MACE-MPA-0 (machine-learned potential) predicts that Ga3Co2Mn (space group P4/mmm, #123) has a cell volume V of 75.34 Å³, a number of atoms in the cell of 6 and a volume per atom of 12.56 Å³.

r2SCAN+rVV10 gives Sn3Cs2Se7 (space group C2, #5) a cell volume V of 812.4 Å³, a number of formula units Z of 2 and a volume per atom of 33.85 Å³.

r2SCAN+rVV10 predicts that CuSc2O3(TeO3) (space group P-1) has a cell volume V of 261.4 Å³, a number of atoms in the cell of 20 and a volume per atom of 13.07 Å³.

PET-OMAD-S+D3(BJ) (machine-learned potential) gives NbGaS2Se2 (space group Pm, #6) a cell volume V of 116.8 Å³ and a number of formula units Z of 1.

r2SCAN gives Ti4ScN6 (space group C2/m, #12) a cell volume V (22 atoms) of 229.7 Å³.

r2SCAN predicts that Fe6MnSi (space group Cmmm, #65) has a cell volume V (Z = 8) of 743.7 Å³.

CHGNet 0.3.0 (machine-learned potential) predicts that KLiVF6 (space group P312) has a cell volume V (Z = 1) of 126.6 Å³ and a volume per atom of 14.07 Å³.

r2SCAN predicts that Ca2MnPd5Cu2 (space group P4/mbm) has a cell volume V of 337.2 Å³ and a number of formula units Z of 2.

PBE predicts that GaInO3 (space group R3m, #160) has a cell volume V (hexagonal axes) of 186.0 Å³, a number of atoms in the cell of 15 and a volume per atom of 12.40 Å³.

r2SCAN predicts that BaGe3SiO9 (space group P-6c2, #188) has a cell volume V (Z = 2) of 379.1 Å³.

PBE+D3(BJ) gives Fe4STe3 (space group I4mm, #107) a cell volume V of 308.7 Å³ and a number of formula units Z of 2.

r2SCAN predicts that BiCsS2 (space group C2/c, #15) has a cell volume V (Z = 4) of 611.5 Å³.

rVV10 predicts that NiSbSe4 (space group C2/m, #12) has a cell volume V of 279.7 Å³ and a number of formula units Z of 2.

r2SCAN predicts that ZnBe2Te3 (space group I-4m2) has a cell volume V (Z = 2) of 294.6 Å³.

LDA predicts that CuNpSe2 (space group P2_1/c, #14) has a cell volume V (Z = 4) of 311.7 Å³.

PBEsol gives Nb2Cu2SeS5 (space group Cm, #8) a cell volume V (20 atoms) of 325.8 Å³.

vdW-DF gives NbMoN2 (space group P63/mmc) a cell volume V of 86.92 Å³ and a number of atoms in the cell of 8.

r2SCAN-L predicts that GaRu2W (space group P4/mmm, #123) has a cell volume V (Z = 1) of 57.09 Å³.

r2SCAN predicts that Ga2CaSiP4 (space group I-42m, #121) has a cell volume V (16 atoms) of 353.0 Å³.

r2SCAN predicts that ZnCu2Zr (space group Fm-3m, #225) has a cell volume V of 233.8 Å³ and a number of formula units Z of 4.

r2SCAN+rVV10 predicts that HgBaSe2 (space group Cmc2_1, #36) has a cell volume V (Z = 4) of 506.1 Å³.

r2SCAN+rVV10 gives In2Cs2Sb2O7 (space group P-3m1, #164) a cell volume V of 300.4 Å³ and a number of atoms in the cell of 13.

PBE gives Ag3Pt (space group Pm-3m, #221) a cell volume V (Z = 1) of 68.95 Å³.

SevenNet-l3i5 (machine-learned potential) predicts that BAlNP (space group R3m, #160) has a cell volume V (hexagonal axes, Z = 3) of 137.6 Å³.

r2SCAN+rVV10 predicts that Cs2SbAs (space group P2_12_12_1, #19) has a cell volume V of 668.5 Å³, a number of formula units Z of 4 and a volume per atom of 41.78 Å³.

r2SCAN predicts that Ti4N5 (space group C2/m, #12) has a cell volume V (Z = 2) of 185.9 Å³ and a volume per atom of 10.33 Å³.

bond-order (force field) predicts that ZnCdTe2 (space group Pmc2_1, #26) has a cell volume V of 244.5 Å³ and a number of atoms in the cell of 8.

MACE-MPA-0 (machine-learned potential) gives Y2Mg2O5 (space group P6_3/mmc, #194) a cell volume V of 264.0 Å³ and a number of atoms in the cell of 18.

SOGGA predicts that Ti4PAsBiSb (space group P2/m) has a cell volume V of 147.8 Å³, a number of formula units Z of 1 and a volume per atom of 18.47 Å³.

MS1 gives Sn4B2TeSe (space group P-6m2, #187) a cell volume V (8 atoms) of 163.9 Å³.

PBEsol predicts that PbGeAs2O8 (space group C2/m, #12) has a cell volume V of 320.6 Å³, a number of formula units Z of 2 and a volume per atom of 13.36 Å³.

PBEsol predicts that CuSbS (space group Pmn21) has a cell volume V of 113.8 Å³, a number of formula units Z of 2 and a volume per atom of 18.96 Å³.